Computed values

Formula & Symmetry & Method & Result \\
\hline
rubidium sodium zinc telluride RbNaZnTe2 & C2/m & r2SCAN+rVV10 & unit cell volume 730.6 Å³; number of formula units Z 4; volume per atom 36.53 Å³ \\
intermetallic La12Zn3Al & P4/mmm & r2SCAN & volume of the conventional unit cell 487.3 Å³; number of formula units Z 1 \\
intermetallic CoIn4 & Im-3m & r2SCAN & unit cell volume 229.5 Å³; number of formula units Z 2 \\
La6O8(O2) & C2/m & r2SCAN & unit cell volume (Z = 2) 509.1 Å³ \\
Hf2Nb5Ag & P4/mmm & r2SCAN & unit cell volume 151.0 Å³; number of atoms in the cell 8 \\
ordered Mg0.75Hg0.25Se & Cmmm & PBEsol & unit-cell volume (16 atoms) 339.0 Å³ \\
B-Ta2O5 & C2/c & PBEsol & unit-cell volume 336.0 Å³; number of atoms in the cell 28; volume per atom 12.00 Å³ \\
scandium zirconium antimonide Sc2Zr3Sb3 & P63/mcm & r2SCAN & volume of the unit cell (Z = 2) 357.1 Å³ \\
Tm4Ni2InGe4 & C2/m & PBE & conventional cell volume 425.9 Å³; number of formula units Z 2 \\
FeCrO2(OH)2 & Pm & r2SCAN+rVV10 & volume of the unit cell (Z = 1) 71.20 Å³; volume per atom 8.900 Å³ \\
MgHgGe2As4 & I-4 & optB88-vdW & cell volume 423.6 Å³; number of atoms in the cell 16; volume per atom 26.47 Å³ \\
ScNiNS & P4/mmm & mBEEF & conventional cell volume (4 atoms) 52.32 Å³ \\
intermetallic TaRu3Al2 & P4/mmm & r2SCAN+SOC & unit-cell volume 85.01 Å³; number of formula units Z 1 \\
potassium iridium hydride K4IrH6 & Im-3m & r2SCAN & conventional cell volume (22 atoms) 490.2 Å³ \\
NbWSe3Te & P3m1 & rVV10 & unit cell volume 140.5 Å³; number of formula units Z 1; volume per atom 23.42 Å³ \\
ScTi3AsP & Amm2 & r2SCAN & unit-cell volume 390.8 Å³; number of formula units Z 4 \\
hafnium nickel silicide Hf3Ni2Si4 & C2/m & PBEsol & volume of the conventional unit cell (18 atoms) 264.9 Å³ \\
gallium scandium aluminum oxide Ga2ScAlO6 & P4/mmm & PBEsol & unit cell volume (10 atoms) 113.9 Å³ \\
half-Heusler NbFeBi & - & BLYP & conventional cell volume 236.9 Å³; number of formula units Z 4 \\
Ge-IV & - & PET-MAD-S 1.6 (machine-learned potential) & conventional cell volume 339.3 Å³; number of atoms in the cell 16 \\
delafossite CuAlO2 & R-3m & HSE06 & cell volume V (hexagonal axes) 119.5 Å³; number of atoms in the cell 12 \\
Ti2O3F & Pnnm & r2SCAN+rVV10 & unit cell volume 124.8 Å³; number of atoms in the cell 12; volume per atom 10.40 Å³ \\
In2Ga3P4As & Imm2 & PBEsol & unit cell volume (20 atoms) 451.4 Å³ \\
fluorite-type Al2Cu & Fm-3m & r2SCAN & unit cell volume 188.3 Å³; number of formula units Z 4 \\
tungsten molybdenum silicide W2MoSi6 & C2/m & PET-MAD-S 1.6 (machine-learned potential) & volume of the unit cell 239.7 Å³; number of formula units Z 2 \\
ordered Hf0.5Zr0.5O2 & P21212 & RPBE & cell volume 154.4 Å³; number of atoms in the cell 12; volume per atom 12.87 Å³ \\
intermetallic Mn2CoRh5Al8 & I4/mmm & MACE-MPA-0 (machine-learned potential) & unit cell volume (Z = 2) 421.4 Å³; volume per atom 13.17 Å³ \\
manganese scandium oxide Mn2ScO5 & Cmcm & r2SCAN & unit-cell volume (Z = 4) 364.8 Å³ \\
C15 TiCr2 & - & PET-OMAD-S (machine-learned potential) & conventional cell volume 311.3 Å³; number of atoms in the cell 24; volume per atom 12.97 Å³ \\
Sb2O3 & C2/m & r2SCAN+rVV10 & unit cell volume 364.4 Å³; number of atoms in the cell 20 \\
potassium thorium sulfide K2ThS3 & C2/m & r2SCAN+rVV10 & volume of the conventional unit cell (24 atoms) 686.2 Å³ \\
intermetallic Sc2Ru3In & Cmmm & OFR2 & unit-cell volume 193.5 Å³; number of atoms in the cell 12 \\